Cu$_3$Te$_4$Zn (P$\bar{4}$3m) by r²SCAN => plasma frequency 4.11 eV, rms Fermi velocity 5.30 ×10⁵ m/s, resistivity times mean free path 18.0 ×10⁻¹⁶ Ω m²
InSc$_2$ (P$\bar{6}$2m) by r²SCAN => plasma frequency 2.88 eV, rms Fermi velocity 3.31 ×10⁵ m/s, resistivity times mean free path 22.1 ×10⁻¹⁶ Ω m², lowest plasma frequency 1.45 eV, highest plasma frequency 4.54 eV, resistivity times mean free path along best axis 9.66 ×10⁻¹⁶ Ω m²
Ni$_3$Pt$_{12}$Ru (P4/mmm) by r²SCAN => plasma frequency 4.76 eV, rms Fermi velocity 3.20 ×10⁵ m/s, resistivity times mean free path 8.31 ×10⁻¹⁶ Ω m², lowest plasma frequency 4.15 eV, highest plasma frequency 5.04 eV, resistivity times mean free path along best axis 7.32 ×10⁻¹⁶ Ω m²
Ca2Cu3ZnAl4 (P-4m2) by r²SCAN => plasma frequency 5.94 eV, rms Fermi velocity 7.72 ×10⁵ m/s, resistivity times mean free path 11.1 ×10⁻¹⁶ Ω m², lowest plasma frequency 4.98 eV, highest plasma frequency 6.37 eV, resistivity times mean free path along best axis 9.49 ×10⁻¹⁶ Ω m²
Na$_3$Pu$_3$S$_8$V (R$\bar{3}$m) by r²SCAN => plasma frequency 0.28 eV, rms Fermi velocity 0.39 ×10⁵ m/s, resistivity times mean free path 337 ×10⁻¹⁶ Ω m², lowest plasma frequency 0.04 eV, highest plasma frequency 0.34 eV, resistivity times mean free path along best axis 230 ×10⁻¹⁶ Ω m²
As$_4$W$_5$ (I4/m) by r²SCAN => plasma frequency 3.74 eV, rms Fermi velocity 5.18 ×10⁵ m/s, resistivity times mean free path 18.8 ×10⁻¹⁶ Ω m², lowest plasma frequency 2.59 eV, highest plasma frequency 5.34 eV, resistivity times mean free path along best axis 9.12 ×10⁻¹⁶ Ω m²
MnFeZn6 (P4/mmm) by r²SCAN => plasma frequency 6.80 eV, rms Fermi velocity 8.26 ×10⁵ m/s, resistivity times mean free path 10.7 ×10⁻¹⁶ Ω m², lowest plasma frequency 6.72 eV, highest plasma frequency 6.96 eV, resistivity times mean free path along best axis 9.75 ×10⁻¹⁶ Ω m²
BHf$_2$N (Cmcm) by r²SCAN => plasma frequency 4.28 eV, rms Fermi velocity 6.15 ×10⁵ m/s, resistivity times mean free path 17.5 ×10⁻¹⁶ Ω m², lowest plasma frequency 3.78 eV, highest plasma frequency 4.79 eV, resistivity times mean free path along best axis 15.1 ×10⁻¹⁶ Ω m²
Rh$_5$TaTi$_2$ (Pbam) by r²SCAN => plasma frequency 2.61 eV, rms Fermi velocity 3.53 ×10⁵ m/s, resistivity times mean free path 27.3 ×10⁻¹⁶ Ω m², lowest plasma frequency 2.24 eV, highest plasma frequency 2.92 eV, resistivity times mean free path along best axis 21.5 ×10⁻¹⁶ Ω m²
W2NiRh (Pmm2) by r²SCAN => plasma frequency 5.52 eV, rms Fermi velocity 5.05 ×10⁵ m/s, resistivity times mean free path 8.59 ×10⁻¹⁶ Ω m², lowest plasma frequency 4.24 eV, highest plasma frequency 6.91 eV, resistivity times mean free path along best axis 6.04 ×10⁻¹⁶ Ω m²
AsAu$_2$Bi (R$\bar{3}$m) by r²SCAN => plasma frequency 7.30 eV, rms Fermi velocity 10.5 ×10⁵ m/s, resistivity times mean free path 10.3 ×10⁻¹⁶ Ω m², lowest plasma frequency 6.26 eV, highest plasma frequency 7.76 eV, resistivity times mean free path along best axis 9.17 ×10⁻¹⁶ Ω m²
Hf4ZrTi3 (Pmm2) by r²SCAN => plasma frequency 2.62 eV, rms Fermi velocity 2.41 ×10⁵ m/s, resistivity times mean free path 18.8 ×10⁻¹⁶ Ω m², lowest plasma frequency 2.44 eV, highest plasma frequency 2.94 eV, resistivity times mean free path along best axis 15.7 ×10⁻¹⁶ Ω m²